Simulation summary

- indium disilicate (In2Si2O7) in C2/m: DFT-PBEsol volume of the unit cell 265.2 Å³, number of atoms in the cell 22
- SnPtTe3S in P1: rev-vdW-DF2 volume of the unit cell (Z = 2) 323.8 Å³
- K3Cu3As2 in R-3m: DFT (LDA) volume of the unit cell (hexagonal axes) 537.3 Å³, number of formula units Z 3
- NdCuSn3 in I4mm: DFT-HSE06 (remark: not the ground state) volume of the unit cell (10 atoms) 248.0 Å³
- In2Al3Ga3Te4S4 in Cm: PET-OMAD-S+D3(BJ) (machine-learned potential) volume of the unit cell 793.3 Å³, number of formula units Z 2, volume per atom 24.79 Å³
- K2LiTl3Cl6 in C2/m: r²SCAN+rVV10 volume of the unit cell (Z = 2) 681.8 Å³
- CsHgSe in Cmcm: MACE-MPA-0 (machine-learned potential) (remark: doubtful: it relaxed to a cell whose proportions differ from the given one's by over 8%) volume of the unit cell 555.1 Å³, number of atoms in the cell 12
- MgRhNiIn in F-43m: DFT-r2SCAN volume of the unit cell 240.5 Å³, number of atoms in the cell 16
- CuNi9O10 in P-1: r²SCAN+U volume of the unit cell 183.6 Å³, number of atoms in the cell 20, volume per atom 9.180 Å³
- CaZn2P2 in P-3m1: PBE0 volume of the unit cell (Z = 1) 96.20 Å³
- Ti3C in Immm: PET-MAD-S 1.6 (machine-learned potential) volume of the unit cell (Z = 2) 116.1 Å³, volume per atom 14.51 Å³
- KCoS2 in I-4m2: DFT-r2SCAN volume of the unit cell (8 atoms) 173.5 Å³, volume per atom 21.69 Å³
- CaMgIn2 in Fm-3m: SOGGA11 volume of the unit cell 442.3 Å³, number of atoms in the cell 16
- Al2Si2S5O in Cm: DFT-r2SCAN volume of the unit cell (Z = 2) 351.5 Å³, volume per atom 17.58 Å³
- BaBeS2 in C2/c: DFT-r2SCAN volume of the unit cell (Z = 4) 362.1 Å³, volume per atom 22.63 Å³
- MoNbS4 in Cmmm: DFT-r2SCAN volume of the unit cell (Z = 2) 233.0 Å³, volume per atom 19.42 Å³